r2SCAN+rVV10 run on HfRb2I6 [P4/mnc] finished: ΔHf = -1.39 eV per atom
r²SCAN run on ZnNiGe [Cmce] finished: ΔHf = -0.06 eV per atom
PBE run on Co2La2I [P63/mmc] finished: ΔHf = -0.61 eV per atom
r2SCAN+D4 run on HfSbI [Pmmn] finished: ΔHf = -0.65 eV per atom
r²SCAN run on FeB-type YNi [Pnma] finished: ΔHf = -0.37 eV per atom
r²SCAN run on ReTaSi [P-62m] finished: ΔHf = -0.53 eV per atom
PW91 run on lead(II) sulfate [Pmn21] (remark: doubtful: it includes the strain energy of another functional's geometry) finished: ΔHf = -1.53 eV per atom; vs measured: PbSO4 (BaSO4 type, Pnma): formation enthalpy -219.9 kcal/mol (298 K)
PBE run on Rh2Te [I4/mmm] finished: ΔHf = -0.17 eV per atom
r2SCAN+D4 run on TiAuLi2N3 [C2/m] finished: ΔHf = -0.86 eV per atom
PBE run on V2CrN3 [R-3m] finished: ΔHf = -0.91 eV per atom
PBEsol run on Th3Y [R-3m] finished: ΔHf = 0.02 eV per atom
r²SCAN run on Mn2RhGe2 [P-6m2] finished: ΔHf = -0.30 eV per atom
r²SCAN run on beryllium tetrafluoroborate [I4122] finished: ΔHf = -3.10 eV per atom
r²SCAN run on CAS2 [P21] finished: ΔHf = -3.24 eV per atom; vs measured: CaAl2Si2O8 (P-1): formation enthalpy -4227.9 kJ/mol (298 K)
r²SCAN run on YTlSe4 [P4/nbm] finished: ΔHf = -1.06 eV per atom
r2SCAN+rVV10 run on B2 VRu [Pm-3m], no spin finished: ΔHf = -0.28 eV per atom
r2SCAN+rVV10 run on CeCs2At6 [P63mc] finished: ΔHf = -1.34 eV per atom
r²SCAN run on CuRhH [P4/mmm] finished: ΔHf = 0.03 eV per atom
r²SCAN run on AgCaSr [Cmcm] finished: ΔHf = -0.20 eV per atom
rev-vdW-DF2 run on SbSeBr [Pnma] finished: ΔHf = -0.44 eV per atom
MACE-MPA-0 (machine-learned potential) run on Ni3Mg2CaH9 [P-3m1] finished: ΔHf = -0.32 eV per atom
PBE run on SnAl [C2/m] finished: ΔHf = 0.15 eV per atom
r²SCAN run on cubic double perovskite strontium aluminum niobate finished: ΔHf = -3.31 eV per atom
r²SCAN run on CsRbCr2F6 [P4/m] finished: ΔHf = -2.88 eV per atom
r2SCAN+rVV10 run on Y2SiBr2 [P-3m1] finished: ΔHf = -1.60 eV per atom
PBEsol run on SnInNaTe4 [I-4] finished: ΔHf = -0.31 eV per atom
r2SCAN+rVV10 run on niobium monotelluride [Pmmn], spin-restricted finished: ΔHf = -0.18 eV per atom
r2SCAN+rVV10 run on TlMgIBr2 [Pnma] finished: ΔHf = -1.27 eV per atom
r²SCAN run on Be2RbF5 [P31m] finished: ΔHf = -3.42 eV per atom
r²SCAN run on WTaSi4 [P4/mmm] finished: ΔHf = -0.35 eV per atom
HSE06 run on MgYLiAs2 [P3m1] finished: ΔHf = -1.19 eV per atom
PBE run on BiInNi2 [Immm] finished: ΔHf = 0.17 eV per atom